PbFCl-type lead fluoroiodide, free carriers (electrons) / r2SCAN + spin-orbit coupling / Seebeck coefficient at 300 K (doping 1e+18 per cm³) -388 μV/K / Seebeck coefficient at 300 K (doping 1e+19 per cm³) -200 μV/K / Seebeck coefficient at 300 K (doping 1e+20 per cm³) -63 μV/K
Cd3LaZr2 (P4/mmm, no. 123) / PBEsol / volume 22 Å³/atom
Bi2InTe3 (P3m1, no. 156) / r2SCAN+rVV10 / formation energy -0.3 eV/atom
Fe4PtPd (F-43m, no. 216), spins parallel / WC / magnetic moment 1.7 μB/atom
chalcopyrite copper gallium telluride, +1% uniaxial strain along [100] / PBEsol / calculated band gap 0.3 eV [measured: unstrained CuGaTe2 (chalcopyrite, I-42d): band gap 1.24 eV (direct)]
HfPd4Pt4 (I4/mmm, no. 139) / r2SCAN / colour CIELAB (L*) 81 / colour CIELAB (a*) 1 / colour CIELAB (b*) 3 / colour CIELAB (C*) 4
PuZnGa (Imma, no. 74) / r2SCAN / magnetic moment 1.9 μB/atom
Nb3AlC2 (P63/mmc, no. 194) / r2SCAN / resistivity times mean free path along worst axis 54.7 ×10⁻¹⁶ Ω m²
amorphous Hf-Al-Ti-O (cation ratio Hf:Al:Ti = 67:22:11) / r2SCAN+rVV10 (remark: a learned potential made the glass) / mean Born charge (Al) 3.08 e / mean Born charge (Hf) 4.96 e / mean Born charge (O) -2.38 e / mean Born charge (Ti) 4.57 e
CsLiSnCl4 (P21/m, no. 11) / r2SCAN+rVV10 / field gradient Vzz (Cs) 0.67 ×10²¹ V/m² / field gradient's asymmetry (Cs) 0.34 / quadrupole coupling size (Cs) 0.056 MHz / highest NQR line (Cs) 0.012 MHz / field gradient Vzz (Li) -0.139 ×10²¹ V/m² / field gradient's asymmetry (Li) 0.56
Ba6Pd2HBr3 (C2/m, no. 12) / r2SCAN+rVV10 / electrons per atom (filled shells, Ba 5p) 5.9 / band centre from the Fermi level (filled shells, Ba 5p) -14.60 eV / electrons per atom (filled shells, Pd 4d) 9.7 / band centre from the Fermi level (filled shells, Pd 4d) -3.18 eV / electrons per atom (filled shells, H 1s) 1.6 / band centre from the Fermi level (filled shells, H 1s) -4.18 eV
Ca8Rh2Zn (Cm) / r2SCAN / resistivity times mean free path along worst axis 34.8 ×10⁻¹⁶ Ω m²
MgVO3 (Cmcm, no. 63) / r2SCAN+U / mean Bader charge (V) 2.14 e / mean Bader charge (O) -1.30 e
NbSe3 (P21/m) / r2SCAN+rVV10 / interband ε2 (0.5 eV) 12 / interband ε2 (0.75 eV) 8.8 / interband ε2 (1 eV) 8.1 / interband ε2 (1.25 eV) 7.4 / interband ε2 (1.5 eV) 6.4 / interband ε2 (2 eV) 5.4
lanthanum vanadate (P4/nbm, no. 125) / r2SCAN + spin-orbit coupling / valence spin splitting 0.00 meV / valence spin splitting coefficient α 0.00 eV Å / conduction spin splitting 0.00 meV / conduction spin splitting coefficient α 0.00 eV Å
antiperovskite Sc3InN (Pm-3m), Zn substituting for In, 1 in 7 / r2SCAN / lattice constant a 4.444 Å / mean distance from the doped site to its 12 nearest neighbours 3.108 Å / change in volume per atom -0.694 %